Q: What does r²SCAN+rVV10 give for ClGaS [R3m]?
A: The ρ is 3.27 g/cm³, the E_hull (compound itself excluded from the hull) is -30 meV/atom and the cohesion energy is 3.56 eV/atom.

Q: What does r²SCAN with HSE06 band edges give for S vacancy in BaCa2ZnS4 [Cmcm] (site 4a at 0 0 0) (remark: further charges may be stable; The perfect crystal gains by a distortion that a defect or a carrier set off in another calculation, so it is probably unstable at 0 K, and these numbers are for the undistorted form)?
A: The PL band width W(300 K) for hole capture by the +1 state is 0.44 eV.

Task: estimate the r²SCAN+rVV10 result for KS2Tb [R-3m] (600 K).
Answer: cubic-to-harmonic force ratio in percent at classical thermal displacements 28, 4ph percentage of the scattering rate of heat-carrying modes 13 and percentage contribution of tunneling to thermal conductivity 4

Q: What does r²SCAN with HSE06 band edges give for the point defect H_i in Ca2MgO3 [P-3m1] (in the growth environment that most promotes this defect)?
A: The ΔHf (EF = E_VBM + Eg/2) is 1.42 eV.

Task: estimate the r²SCAN + spin-orbit coupling result for holes in Ge3LaTi [P63/mmc] (remark: The undoped crystal's own electrons and holes change the coefficient by 10 μV/K or more up to 10²¹ per cm³ at 300 K, up to 10²¹ at 600 K and up to 10²¹ at 900 K, and the second set's often at heavier doping and lower temperature too. Those values, of which some even have their sign reversed, hang on the overlap, and on giving electrons and holes the same relaxation time. HSE06 gives these bands no gap).
Answer: max. power factor/τ (T = 300 K) 0.0020 ×10¹⁰ W/(m K² s)

Task: estimate the DFT-r2SCAN result for IrMnPtTa [Pmmm].
Answer: density of electronic states at εF 0.50 per eV per atom

Q: What does r²SCAN + spin-orbit coupling give for O6PdV2 [C2/c] (remark: The undoped crystal's own electrons and holes change the coefficient by 10 μV/K or more up to 10¹⁸ per cm³ at 600 K and up to 10¹⁹ at 900 K, and the second set's often at heavier doping and lower temperature too. Those values hang on the gap, and on giving electrons and holes the same relaxation time. r2SCAN usually makes a gap too narrow. HSE06 gives these bands a gap of 1.99 eV)?
A: The intrinsic thermopower along the most conductive direction at 600 K is 318 uV/K, the intrinsic thermopower along the most conductive direction at 900 K is 280 uV/K, the Seebeck coeff. (intrinsic, 2nd most conductive direction, 600 K) is 102 uV/K, the Seebeck coeff. (intrinsic, 2nd most conductive direction, 900 K) is 25 uV/K, the thermoelectric power of the undoped crystal along its least conducting principal axis at 600 K is -31 uV/K and the thermoelectric power of the undoped crystal along its least conducting principal axis at 900 K is -12 uV/K.

Task: estimate the DFT-r2SCAN result for GdH6K2Li [Fm-3m].
Answer: theoretical Eg 2.54 eV

Task: estimate the r²SCAN with HSE06 band edges result for the point defect S_In in CaIn2S4 [Cccm] (in the growth environment that most promotes this defect) (remark: further charges may be stable).
Answer: defect formation energy of the +1 charge state for EF at the valence band edge 0.64 eV, defect formation energy of the 0 charge state for EF at the valence band edge 1.69 eV and defect formation energy of the -1 charge state for EF at the valence band edge 2.95 eV

Task: estimate the DFT-r2SCAN result for AlMnS4Y [Imma].
Answer: C11 130 GPa, C12 47.6 GPa, C13 61.9 GPa, C22 135 GPa, C23 59.2 GPa and C33 114 GPa

Task: estimate the r²SCAN+rVV10 result for AmCl3·6H2O [P2/c].
Answer: number of 6d electrons per americium atom in filled states 1.1, centre of gravity of the occupied Am 6d states with respect to the top of the valence band -4.42 eV, number of 5f electrons per americium atom in filled states 6.2, centre of gravity of the occupied Am 5f states with respect to the top of the valence band -0.42 eV, number of 2p electrons per oxygen atom in filled states 4.9 and centre of gravity of the occupied O 2p states with respect to the top of the valence band -5.37 eV

Task: estimate the DFT-r2SCAN result for RbKPuF6 [P-31c].
Answer: spacing between the uppermost valence band and the next one of like spin 0.00 eV and energy offset to the valence-band maximum of the other spin channel 2.77 eV

Task: estimate the DFT-PBEsol result for HfZrNb4N2 [P4mm] (1 + 1 superlattice).
Answer: mean density of states in a window of roughly ±0.4 eV centred on EF 0.786 states/eV per atom

Q: What does r²SCAN+rVV10 give for AgF6GeRb [P312]?
A: The incompressibility is 28 GPa.

Task: estimate the DFT-r2SCAN result for Au2Ga3Y2 [C2/m].
Answer: Y-site Vzz 1.62 ×10²¹ V/m² and Y-site field-gradient asymmetry parameter 0.61

Q: What does DFT-HSE06 give for Cd2Cl12KRbRu2 [C2]?
A: The total magnetic moment per atom is 0.11 μ_B/atom.

Task: estimate the DFT-r2SCAN result for H2KO4P [P2/c].
Answer: m* of holes at 12° from the a-axis 17 m₀

Task: estimate the DFT-r2SCAN result for Zr2Ni/GaN (0001).
Answer: interfacial energy -1.93 J m-2

Q: What does DFT-HSE06 give for a Si_Zn-Sn_Zn pair in zincite (OZn)?
A: The binding energy Eb (> 0 is attractive) for (Si_Zn-Sn_Zn)[+2] formed from Si_Zn[+2] + Sn_Zn[+1] + e⁻ is 0.31 eV.

Q: What does DFT-r2SCAN give for MoCrMnGa [F-43m]?
A: The unscreened free-carrier plasma energy ħω_p is 3.70 eV, the lowest plasmon energy is 15.82 eV, the solar-weighted absorptance of an optically thick sample is 47 %, the VLT (10 nm film) is 19 % and the average imaginary part of the interband relative permittivity (800–2500 nm) is 23.

Task: estimate the r²SCAN+rVV10 result for CrP2RbS3Se4 [C2].
Answer: spacing between the uppermost valence band and the next one of like spin 0.12 eV

Task: estimate the r²SCAN+rVV10 result for C14H2F10N2 [P21/c].
Answer: conduction-band effective mass 2.80 m₀

Q: What does DFT-PBEsol give for Cu2LaY [Fm-3m]?
A: The cell volume per atom is 21.7 Å^3/atom.

Task: estimate the PET-MAD-S 1.6 (machine-learned potential) result for AlAsBiIn [P-4m2].
Answer: min. optical phonon freq. at Γ (imag. as negative) 35.54 cm⁻¹, average κL at 300 K 7.125 W/m·K, κL perpendicular to c at 300 K 8.498 W/m·K, κL,c(300 K) 4.379 W/m·K and average lattice thermal conductivity of the isotopically pure crystal at 300 K 7.129 W/m·K